First-principles data

NaLi2VSe4 (I-42m)
functional: r²SCAN+rVV10
⟨q_Bader⟩(Na): 0.87 e
⟨q_Bader⟩(Li): 0.89 e
⟨q_Bader⟩(V): 1.49 e
⟨q_Bader⟩(Se): -1.03 e

D03 Fe3Al(110) contact to orthorhombic LiC(101)
functional: r²SCAN+rVV10 with HSE06 band edges
remark: this method failed a lab check: a barrier's change between two metals on one substrate
E_c − E_F at the interface: 0.28 eV
E_F − E_v at the interface: 4.36 eV

LaScPt2Zn2 (P-3m1)
functional: r2SCAN
Re ε_r at 633 nm wavelength: -6.4
absorptive part ε_2 of the complex permittivity for 633 nm light: 13

In0.4375Al0.5625P/In0.25Ga0.75As0.4375P0.5625, strained to GaAs (001)
functional: HSE06+SOC
valence band offset of In0.4375Al0.5625P with respect to In0.25Ga0.75As0.4375P0.5625: -0.570 eV
theoretical E_g(In0.4375Al0.5625P): 2.177 eV
theoretical E_g(In0.25Ga0.75As0.4375P0.5625): 1.598 eV